Task: estimate the r2SCAN result for BeCd3Se4 (I-42m).
Answer: volume 25.3 Å³ per atom

Task: estimate the r2SCAN result for Ho4NiGa12 (Im-3m).
Answer: unscreened plasma energy of free electrons 3.49 eV, lowest plasmon 14.55 eV, plasmonic quality −ε1/ε2 at 633 nm 0.15, sunlight absorbed by an opaque piece 32 %, daylight through a 10 nm film 13 % and mean interband ε2 from 800 to 2500 nm 64

Task: estimate the r2SCAN+SOC result for tetragonal NbMnGe (I4/mmm).
Answer: orbital moments (spins along c, Nb) 0.003 μB and orbital moments (spins along a, Nb) -0.006 μB

Task: estimate the r2SCAN result for tetragonal Cu₅Zn₄Al (P4/mmm).
Answer: interband ε2 (0.5 eV) 87, interband ε2 (0.75 eV) 20, interband ε2 (1 eV) 11, interband ε2 (1.25 eV) 5.5, interband ε2 (1.5 eV) 3.7 and interband ε2 (2 eV) 4.8

Q: What does r2SCAN+U give for Sr2Fe2F10·H2O (Cmce)?
A: The theoretical least direct gap is 3.79 eV.

Q: What does r2SCAN+D3(BJ)-ATM+SOC give for monoclinic Ta₂O₅ (C2/m) (-1% biaxial strain parallel to (100))?
A: The energy relative to the unstrained cell is 1.758 meV/atom and the mean in-plane stress, positive in tension is -1.676 GPa.

Q: What does r2SCAN+rVV10 shifted to the HSE06 gap give for orthorhombic CaSn₃Te₄ (Cmmm)?
A: The theoretical onset above band gap is 0.18 eV, the onset of direct absorption at 10 per μm is 1.15 eV, the direct absorption at 589 nm is 73 per μm and the efficiency of an ideal solar cell 0.5 μm thick by direct absorption is 8.4 %.

Task: estimate the N12 result for monoclinic Sr₂Sc₂O₅ (C2/m).
Answer: volume 14.6 Å³ per atom

Q: What does optB88-vdW give for tetragonal Nb₃Mo₂Ru (P4/mmm) (in the unit cell of V₃Mo₂Ru)?
A: The density of states within about 0.2 eV of the Fermi level is 0.575 states/eV per atom.

Task: estimate the HSEsol result for monoclinic Ba₁₆AgAl₆NbSb₈S₄₀ (Cm).
Answer: theoretical band gap with spin-orbit coupling 1.69 eV, density 4.20 g/cm³ and energy above competing phases 25 meV/atom

Q: What does PBEsol give for cubic TaV₃C₄ (Pm-3m) (remark: without LO-TO splitting)?
A: The top optical phonon is 762 cm⁻¹.

Q: What does r2SCAN give for cubic Li₂PtGa (F-43m)?
A: The elastic constant (C11) is 111 GPa, the elastic constant (C12) is 82.9 GPa and the elastic constant (C44) is 65.6 GPa.